crystal	symmetry	case	method	remark	result
orthorhombic CaSiN<sub>2</sub>	-	Ni incorporated on the Ca sublattice (Ni<sub>Ca</sub>), direct coordinates 0.24 0.51 0.57, Wyckoff symbol 8c	r²SCAN with HSE06 band edges	further charges may be stable	zero phonon line (electron capture at charge 0) 2.60 eV; relaxation energy (electron capture at charge 0) 0.82 eV; mean phonon energy (electron capture at charge 0) 66 meV; classical barrier to nonradiative capture (electron capture at charge 0) 0.97 eV; emission peak if radiative (electron capture at charge 0) 1.78 eV; emission width at 300 K (electron capture at charge 0) 0.59 eV
ordered Mg<sub>0.5</sub>Hg<sub>0.25</sub>Cd<sub>0.25</sub>S	I-42m, no. 121	Mg vacancy defect (Vac<sub>Mg</sub>)	r²SCAN with HSE06 band edges	further charges may be stable	zero phonon line (electron capture at charge -1) 1.13 eV; relaxation energy (electron capture at charge -1) 0.70 eV; mean phonon energy (electron capture at charge -1) 22 meV; lower bound on the Huang Rhys factor (electron capture at charge -1) 31.1; classical barrier to nonradiative capture (electron capture at charge -1) 0.07 eV
Li<sub>2</sub>O<sub>2</sub>	C2/m, no. 12	Cl incorporated on the O sublattice (Cl<sub>O</sub>)	r²SCAN with HSE06 band edges	-	zero phonon line (hole capture at charge -1) 2.63 eV
ordered LiTa<sub>0.75</sub>Nb<sub>0.25</sub>O<sub>3</sub>	R3, no. 146	Co incorporated on the Li sublattice (Co<sub>Li</sub>), crystallographic site 3a located at 0, 0, 0.75	r²SCAN with HSE06 band edges	further charges may be stable	zero phonon line (electron capture at charge +3) 3.80 eV; relaxation energy (electron capture at charge +3) 0.70 eV; mean phonon energy (electron capture at charge +3) 73 meV; lower bound on the Huang Rhys factor (electron capture at charge +3) 9.6; classical barrier to nonradiative capture (electron capture at charge +3) 3.43 eV; emission peak if radiative (electron capture at charge +3) 3.10 eV
Ag2PO3F	C2/c	Cl on O's site, site 8f at 0.15 0.15 0.11	r²SCAN with HSE06 band edges	-	zero phonon line (hole capture at charge -1) 1.73 eV; relaxation energy (hole capture at charge -1) 0.54 eV; mean phonon energy (hole capture at charge -1) 46 meV; classical barrier to nonradiative capture (hole capture at charge -1) 0.65 eV; emission peak if radiative (hole capture at charge -1) 1.19 eV; emission width at 300 K (hole capture at charge -1) 0.44 eV
SrBiO<sub>2</sub>Br	Cmcm, no. 63	H in an interstitial position (H<sub>i</sub>)	r²SCAN with HSE06 band edges	-	zero phonon line (hole capture at charge -1) 2.96 eV; relaxation energy (hole capture at charge -1) 1.58 eV; emission peak if radiative (hole capture at charge -1) 1.38 eV; emission width at 300 K (hole capture at charge -1) 0.73 eV
scheelite-type CaMoO<sub>4</sub>	I4<sub>1</sub>/a, no. 88	F incorporated on the O sublattice (F<sub>O</sub>)	r²SCAN with HSE06 band edges	further charges may be stable	zero phonon line (hole capture at charge 0) 3.56 eV; relaxation energy (hole capture at charge 0) 1.06 eV; mean phonon energy (hole capture at charge 0) 72 meV; classical barrier to nonradiative capture (hole capture at charge 0) 1.48 eV; emission peak if radiative (hole capture at charge 0) 2.50 eV; emission width at 300 K (hole capture at charge 0) 0.69 eV
NbI4	Cmc21	Nb vacancy	r²SCAN+rVV10 with HSE06 band edges	further charges may be stable	zero phonon line (electron capture at charge +1) 0.65 eV; relaxation energy (electron capture at charge +1) 0.29 eV; mean phonon energy (electron capture at charge +1) 9 meV; classical barrier to nonradiative capture (electron capture at charge +1) 0.12 eV; emission peak if radiative (electron capture at charge +1) 0.37 eV; emission width at 300 K (electron capture at charge +1) 0.29 eV
Ga2SiS	I-42d	Ga vacancy	r²SCAN with HSE06 band edges	further charges may be stable	zero phonon line (hole capture at charge -2) 1.78 eV; relaxation energy (hole capture at charge -2) 0.43 eV; mean phonon energy (hole capture at charge -2) 18 meV; lower bound on the Huang Rhys factor (hole capture at charge -2) 23.6; classical barrier to nonradiative capture (hole capture at charge -2) 1.05 eV; emission peak if radiative (hole capture at charge -2) 1.35 eV
SrCa2P2	P-3m1	Mn on Ca's site	r²SCAN+rVV10 with HSE06 band edges	-	zero phonon line (electron capture at charge +1) 2.01 eV; relaxation energy (electron capture at charge +1) 0.32 eV; mean phonon energy (electron capture at charge +1) 26 meV; emission peak if radiative (electron capture at charge +1) 1.69 eV
beta-Si<sub>3</sub>N<sub>4</sub>	P6<sub>3</sub>/m, no. 176	Pt in an interstitial position (Pt<sub>i</sub>)	r²SCAN with HSE06 band edges	further charges may be stable	zero phonon line (electron capture at charge +1) 3.89 eV; relaxation energy (electron capture at charge +1) 1.40 eV; mean phonon energy (electron capture at charge +1) 53 meV; classical barrier to nonradiative capture (electron capture at charge +1) 1.11 eV; emission peak if radiative (electron capture at charge +1) 2.49 eV; emission width at 300 K (electron capture at charge +1) 0.73 eV
RbAgSe4	P212121	interstitial H	r²SCAN+rVV10 with HSE06 band edges	-	zero phonon line (electron capture at charge 0) 1.16 eV; relaxation energy (electron capture at charge 0) 0.18 eV; mean phonon energy (electron capture at charge 0) 39 meV; classical barrier to nonradiative capture (electron capture at charge 0) 1.35 eV; emission peak if radiative (electron capture at charge 0) 0.98 eV; emission width at 300 K (electron capture at charge 0) 0.25 eV
paratellurite (TeO<sub>2</sub>)	-	Sn incorporated on the Te sublattice (Sn<sub>Te</sub>)	r²SCAN with HSE06 band edges	further charges may be stable	zero phonon line (hole capture at charge -1) 2.31 eV; relaxation energy (hole capture at charge -1) 1.09 eV; mean phonon energy (hole capture at charge -1) 47 meV; lower bound on the Huang Rhys factor (hole capture at charge -1) 23.4; emission peak if radiative (hole capture at charge -1) 1.21 eV
BiB<sub>2</sub>O<sub>4</sub>F	P3<sub>2</sub>, no. 145	Sn incorporated on the Bi sublattice (Sn<sub>Bi</sub>)	r²SCAN with HSE06 band edges	-	zero phonon line (electron capture at charge 0) 3.32 eV; relaxation energy (electron capture at charge 0) 1.37 eV; mean phonon energy (electron capture at charge 0) 72 meV; lower bound on the Huang Rhys factor (electron capture at charge 0) 19.0; classical barrier to nonradiative capture (electron capture at charge 0) 0.69 eV; emission peak if radiative (electron capture at charge 0) 1.94 eV
RbTiO(PO<sub>4</sub>)	Pna2<sub>1</sub>, no. 33	Rb interstitial (Rb<sub>i</sub>)	r²SCAN with HSE06 band edges	further charges may be stable	zero phonon line (hole capture at charge 0) 3.74 eV; relaxation energy (hole capture at charge 0) 0.92 eV; mean phonon energy (hole capture at charge 0) 98 meV; lower bound on the Huang Rhys factor (hole capture at charge 0) 9.4; classical barrier to nonradiative capture (hole capture at charge 0) 2.17 eV; emission peak if radiative (hole capture at charge 0) 2.83 eV
Ba<sub>3</sub>SnP<sub>3</sub>	P2<sub>1</sub>/c, no. 14	Sn vacancy defect (Vac<sub>Sn</sub>)	r²SCAN+rVV10 with HSE06 band edges	further charges may be stable	zero phonon line (hole capture at charge -3) 0.72 eV; relaxation energy (hole capture at charge -3) 0.28 eV; mean phonon energy (hole capture at charge -3) 18 meV; lower bound on the Huang Rhys factor (hole capture at charge -3) 15.2; classical barrier to nonradiative capture (hole capture at charge -3) 0.17 eV; emission peak if radiative (hole capture at charge -3) 0.44 eV
double perovskite La<sub>2</sub>MgGeO<sub>6</sub>	-	N incorporated on the O sublattice (N<sub>O</sub>)	r²SCAN with HSE06 band edges	-	zero phonon line (electron capture at charge 0) 3.94 eV; relaxation energy (electron capture at charge 0) 0.97 eV; mean phonon energy (electron capture at charge 0) 55 meV; lower bound on the Huang Rhys factor (electron capture at charge 0) 17.5; classical barrier to nonradiative capture (electron capture at charge 0) 2.29 eV; emission peak if radiative (electron capture at charge 0) 2.97 eV
fergusonite YNbO<sub>4</sub>	C2/c, no. 15	N incorporated on the O sublattice (N<sub>O</sub>), Wyckoff site 8f, x = 0.25, y = 0.47, z = 0.2	r²SCAN with HSE06 band edges	-	zero phonon line (electron capture at charge 0) 3.39 eV; relaxation energy (electron capture at charge 0) 1.18 eV; mean phonon energy (electron capture at charge 0) 57 meV; lower bound on the Huang Rhys factor (electron capture at charge 0) 20.6; emission peak if radiative (electron capture at charge 0) 2.21 eV
CaAl<sub>2</sub>Te<sub>4</sub>	P4/nbm, no. 125	Mn incorporated on the Al sublattice (Mn<sub>Al</sub>), direct coordinates 0.75 0.25 0, Wyckoff symbol 2c	r²SCAN+rVV10 with HSE06 band edges	-	zero phonon line (electron capture at charge 0) 1.40 eV; relaxation energy (electron capture at charge 0) 0.30 eV; mean phonon energy (electron capture at charge 0) 18 meV; emission peak if radiative (electron capture at charge 0) 1.11 eV
AgP<sub>15</sub>	P-1, no. 2	Ge incorporated on the P sublattice (Ge<sub>P</sub>), 2i site at (0.37, 0.55, 0.63)	r²SCAN+rVV10 with HSE06 band edges	-	zero phonon line (electron capture at charge 0) 0.97 eV; relaxation energy (electron capture at charge 0) 0.10 eV; mean phonon energy (electron capture at charge 0) 29 meV; lower bound on the Huang Rhys factor (electron capture at charge 0) 3.5; classical barrier to nonradiative capture (electron capture at charge 0) 1.81 eV; emission peak if radiative (electron capture at charge 0) 0.86 eV
SrAs<sub>2</sub>O<sub>6</sub>	P-31m, no. 162	Mo incorporated on the As sublattice (Mo<sub>As</sub>)	r²SCAN with HSE06 band edges	-	zero phonon line (hole capture at charge 0) 3.00 eV; relaxation energy (hole capture at charge 0) 0.96 eV; mean phonon energy (hole capture at charge 0) 77 meV; lower bound on the Huang Rhys factor (hole capture at charge 0) 12.5; emission peak if radiative (hole capture at charge 0) 2.04 eV
Sc<sub>2</sub>WO<sub>6</sub>	P4<sub>2</sub>/mnm, no. 136	Mg incorporated on the Sc sublattice (Mg<sub>Sc</sub>)	r²SCAN with HSE06 band edges	further charges may be stable	zero phonon line (electron capture at charge 0) 3.28 eV; relaxation energy (electron capture at charge 0) 1.38 eV; mean phonon energy (electron capture at charge 0) 50 meV; lower bound on the Huang Rhys factor (electron capture at charge 0) 27.6; classical barrier to nonradiative capture (electron capture at charge 0) 0.66 eV; emission peak if radiative (electron capture at charge 0) 1.90 eV
double perovskite Sr<sub>2</sub>MgWO<sub>6</sub>	I4/m, no. 87	N incorporated on the O sublattice (N<sub>O</sub>), Wyck. 4e, frac. coords [0, 0, 0.26]	r²SCAN with HSE06 band edges	further charges may be stable	zero phonon line (electron capture at charge 0) 2.82 eV; relaxation energy (electron capture at charge 0) 1.45 eV; mean phonon energy (electron capture at charge 0) 55 meV; lower bound on the Huang Rhys factor (electron capture at charge 0) 26.5; classical barrier to nonradiative capture (electron capture at charge 0) 0.32 eV; emission peak if radiative (electron capture at charge 0) 1.37 eV
La<sub>4</sub>SiO<sub>8</sub>	Pnma, no. 62	As incorporated on the Si sublattice (As<sub>Si</sub>)	r²SCAN with HSE06 band edges	-	zero phonon line (hole capture at charge -3) 3.83 eV; relaxation energy (hole capture at charge -3) 0.96 eV; mean phonon energy (hole capture at charge -3) 56 meV; classical barrier to nonradiative capture (hole capture at charge -3) 2.16 eV; emission peak if radiative (hole capture at charge -3) 2.88 eV; emission width at 300 K (hole capture at charge -3) 0.61 eV